{"compound": "Zr₅RuSb₂", "space_group": "I4/mcm, tetragonal", "method": "r2SCAN", "field gradient Vzz (Ru) [×10²¹ V/m²]": -6.28, "field gradient's asymmetry (Ru)": 0.00, "quadrupole coupling size (Ru) [MHz]": 69.8, "highest NQR line (Ru) [MHz]": 20.9, "field gradient Vzz (Sb) [×10²¹ V/m²]": 14.7, "field gradient's asymmetry (Sb)": 0.81}
{"compound": "Hf₃Cu₄Ga₂", "space_group": "C2/m, monoclinic", "method": "r2SCAN", "field gradient Vzz (Ga) [×10²¹ V/m²]": 6.62, "field gradient's asymmetry (Ga)": 0.07, "quadrupole coupling size (Ga) [MHz]": 27.4, "highest NQR line (Ga) [MHz]": 13.7}
{"compound": "LaMg₂Ni₂", "space_group": "C2/m, monoclinic", "method": "r2SCAN", "field gradient Vzz (La) [×10²¹ V/m²]": -9.61, "field gradient's asymmetry (La)": 0.25, "quadrupole coupling size (La) [MHz]": 47.9, "highest NQR line (La) [MHz]": 10.2, "field gradient Vzz (Mg) [×10²¹ V/m²]": -1.78, "field gradient's asymmetry (Mg)": 0.16}
{"compound": "InPO4", "space_group": "C2221", "method": "r2SCAN", "field gradient Vzz (In) [×10²¹ V/m²]": 20.0, "field gradient's asymmetry (In)": 0.49, "quadrupole coupling size (In) [MHz]": 374, "highest NQR line (In) [MHz]": 61.0, "field gradient Vzz (P) [×10²¹ V/m²]": -0.80, "field gradient's asymmetry (P)": 0.14}
{"compound": "C₂H₈CoMoN₂O₄", "space_group": "P2₁/c, monoclinic", "method": "r2SCAN+rVV10", "field gradient Vzz (Co) [×10²¹ V/m²]": 11.6, "field gradient's asymmetry (Co)": 0.65, "quadrupole coupling size (Co) [MHz]": 118, "highest NQR line (Co) [MHz]": 24.1, "field gradient Vzz (Mo) [×10²¹ V/m²]": -4.80, "field gradient's asymmetry (Mo)": 0.72}
{"compound": "Tl₃SbS₃", "space_group": "R3m, rhombohedral", "method": "r2SCAN+rVV10", "field gradient Vzz (Tl) [×10²¹ V/m²]": -11.6, "field gradient's asymmetry (Tl)": 0.26, "field gradient Vzz (Sb) [×10²¹ V/m²]": -25.0, "field gradient's asymmetry (Sb)": 0.00, "quadrupole coupling size (Sb) [MHz]": 329, "highest NQR line (Sb) [MHz]": 98.6}
{"compound": "NaGaHfCl6", "space_group": "P-31c", "method": "r2SCAN+rVV10", "field gradient Vzz (Cl) [×10²¹ V/m²]": 6.85, "field gradient's asymmetry (Cl)": 0.45, "quadrupole coupling size (Cl) [MHz]": 13.5, "highest NQR line (Cl) [MHz]": 6.99}
{"compound": "C15 LuRh₂", "space_group": "Fd-3m, cubic", "method": "r2SCAN", "field gradient Vzz (Lu) [×10²¹ V/m²]": 0.00, "field gradient Vzz (Rh) [×10²¹ V/m²]": -5.11, "field gradient's asymmetry (Rh)": 0.00}
{"compound": "Sc₄CuAg", "space_group": "F-43m, cubic", "method": "r2SCAN", "field gradient Vzz (Cu) [×10²¹ V/m²]": 7.57, "field gradient's asymmetry (Cu)": 0.00, "quadrupole coupling size (Cu) [MHz]": 40.3, "highest NQR line (Cu) [MHz]": 20.1, "field gradient Vzz (Ag) [×10²¹ V/m²]": 0.43, "field gradient's asymmetry (Ag)": 0.00}
{"compound": "Cs3KBr4", "space_group": "Cmmm", "method": "r2SCAN+rVV10", "field gradient Vzz (K) [×10²¹ V/m²]": 0.33, "field gradient's asymmetry (K)": 0.40, "quadrupole coupling size (K) [MHz]": 0.488, "highest NQR line (K) [MHz]": 0.251}
{"compound": "La₂PdAl", "space_group": "R3m, rhombohedral", "method": "r2SCAN", "field gradient Vzz (Pd) [×10²¹ V/m²]": 9.84, "field gradient's asymmetry (Pd)": 0.00, "quadrupole coupling size (Pd) [MHz]": 157, "highest NQR line (Pd) [MHz]": 47.1, "field gradient Vzz (Al) [×10²¹ V/m²]": 1.97, "field gradient's asymmetry (Al)": 0.00}
{"compound": "K8P2Po", "space_group": "Immm", "method": "r2SCAN+rVV10", "field gradient Vzz (P) [×10²¹ V/m²]": -1.88, "field gradient's asymmetry (P)": 0.10, "field gradient Vzz (Po) [×10²¹ V/m²]": 12.8, "field gradient's asymmetry (Po)": 0.48}
{"compound": "BaWF₇", "space_group": "P2₁/m, monoclinic", "method": "r2SCAN+U", "field gradient Vzz (Ba) [×10²¹ V/m²]": -3.25, "field gradient's asymmetry (Ba)": 0.84, "quadrupole coupling size (Ba) [MHz]": 18.5, "highest NQR line (Ba) [MHz]": 10.3, "field gradient Vzz (W) [×10²¹ V/m²]": 39.6, "field gradient's asymmetry (W)": 0.08}
{"compound": "2H-silver cobaltite", "method": "r2SCAN+U", "field gradient Vzz (O) [×10²¹ V/m²]": 2.40, "field gradient's asymmetry (O)": 0.00, "quadrupole coupling size (O) [MHz]": 1.48, "highest NQR line (O) [MHz]": 0.445}
{"compound": "Rb2NaAcCl6", "space_group": "P21/c", "method": "r2SCAN+rVV10", "field gradient Vzz (Rb) [×10²¹ V/m²]": -1.77, "field gradient's asymmetry (Rb)": 0.36, "quadrupole coupling size (Rb) [MHz]": 5.72, "highest NQR line (Rb) [MHz]": 2.92, "field gradient Vzz (Na) [×10²¹ V/m²]": 0.15, "field gradient's asymmetry (Na)": 0.84}
{"compound": "ScZnAl", "space_group": "Imma, orthorhombic", "method": "r2SCAN", "field gradient Vzz (Sc) [×10²¹ V/m²]": -0.18, "field gradient's asymmetry (Sc)": 0.27, "quadrupole coupling size (Sc) [MHz]": 0.942, "highest NQR line (Sc) [MHz]": 0.200, "field gradient Vzz (Zn) [×10²¹ V/m²]": 1.94, "field gradient's asymmetry (Zn)": 0.01}